Calculated properties

Q: What does r²SCAN give for monoclinic ZrAgAu₆ in C2/m (remark: metallic, and in good metals electrons carry most of the heat)?
A: The B/G is 4.44, the P-wave velocity V_P is 3.44 km s⁻¹, the sound velocity v_T (shear mode) is 1.43 km s⁻¹, the mean acoustic wave velocity is 1.62 km s⁻¹, the T_Debye is 184 K and the theoretical minimum κ_L is 0.51 W/m·K.

Q: What does r²SCAN+rVV10 give for Y4GeTe4 in C2/m?
A: The B/G is 1.42, the P-wave velocity V_P is 3.97 km s⁻¹, the sound velocity v_T (shear mode) is 2.39 km s⁻¹, the mean acoustic wave velocity is 2.64 km s⁻¹, the T_Debye is 250 K and the theoretical minimum κ_L is 0.49 W/m·K.

Task: estimate the r²SCAN result for tetragonal Ni₅Ga₂Si in I4/mmm (remark: metallic, and in good metals electrons carry most of the heat).
Answer: B/G 2.74, P-wave velocity V_P 5.91 km s⁻¹, sound velocity v_T (shear mode) 2.93 km s⁻¹, mean acoustic wave velocity 3.29 km s⁻¹, T_Debye 437 K and theoretical minimum κ_L 1.3 W/m·K

Task: estimate the r²SCAN result for hexagonal La₃AlVS₇ in P6₃.
Answer: B/G 1.97, P-wave velocity V_P 4.79 km s⁻¹, sound velocity v_T (shear mode) 2.63 km s⁻¹, mean acoustic wave velocity 2.93 km s⁻¹, T_Debye 307 K and theoretical minimum κ_L 0.69 W/m·K

Q: What does r²SCAN give for tetragonal Zr₄CuAl in P4/mcc (remark: metallic, and in good metals electrons carry most of the heat)?
A: The B/G is 5.01, the P-wave velocity V_P is 4.59 km s⁻¹, the sound velocity v_T (shear mode) is 1.82 km s⁻¹, the mean acoustic wave velocity is 2.07 km s⁻¹, the T_Debye is 226 K and the theoretical minimum κ_L is 0.62 W/m·K.

Q: What does r²SCAN give for orthorhombic TbPtAl in Pnma (remark: metallic, and in good metals electrons carry most of the heat)?
A: The B/G is 3.14, the P-wave velocity V_P is 4.02 km s⁻¹, the sound velocity v_T (shear mode) is 1.90 km s⁻¹, the mean acoustic wave velocity is 2.14 km s⁻¹, the T_Debye is 236 K and the theoretical minimum κ_L is 0.60 W/m·K.

Q: What does r²SCAN+rVV10 give for triclinic C₁₂H₁₆Cl₂N₂Si in P1̄?
A: The B/G is 2.12, the P-wave velocity V_P is 3.83 km s⁻¹, the sound velocity v_T (shear mode) is 2.06 km s⁻¹, the mean acoustic wave velocity is 2.30 km s⁻¹, the T_Debye is 321 K and the theoretical minimum κ_L is 0.97 W/m·K.

Task: estimate the r²SCAN result for tetragonal Sr₃Au₂In in P4/mmm (remark: metallic, and in good metals electrons carry most of the heat).
Answer: B/G 1.95, P-wave velocity V_P 3.01 km s⁻¹, sound velocity v_T (shear mode) 1.66 km s⁻¹, mean acoustic wave velocity 1.85 km s⁻¹, T_Debye 178 K and theoretical minimum κ_L 0.37 W/m·K

Q: What does r²SCAN give for NbTeO5 in P1?
A: The B/G is 1.62, the P-wave velocity V_P is 5.96 km s⁻¹, the sound velocity v_T (shear mode) is 3.47 km s⁻¹, the mean acoustic wave velocity is 3.85 km s⁻¹, the T_Debye is 493 K and the theoretical minimum κ_L is 1.3 W/m·K.

Q: What does r²SCAN+U give for NiRhTaO6 in P42nm?
A: The B/G is 2.21, the P-wave velocity V_P is 6.61 km s⁻¹, the sound velocity v_T (shear mode) is 3.51 km s⁻¹, the mean acoustic wave velocity is 3.92 km s⁻¹, the T_Debye is 529 K and the theoretical minimum κ_L is 1.6 W/m·K.

Task: estimate the r²SCAN result for orthorhombic ordered IrSn₀.₅Si₀.₅ in Pmmn (remark: metallic, and in good metals electrons carry most of the heat).
Answer: B/G 2.38, P-wave velocity V_P 4.81 km s⁻¹, sound velocity v_T (shear mode) 2.50 km s⁻¹, mean acoustic wave velocity 2.80 km s⁻¹, T_Debye 325 K and theoretical minimum κ_L 0.83 W/m·K

Task: estimate the r²SCAN result for orthorhombic Pt₂AlCrO₈ in Immm (remark: metallic, and in good metals electrons carry most of the heat).
Answer: B/G 2.29, P-wave velocity V_P 6.93 km s⁻¹, sound velocity v_T (shear mode) 3.64 km s⁻¹, mean acoustic wave velocity 4.08 km s⁻¹, T_Debye 563 K and theoretical minimum κ_L 1.7 W/m·K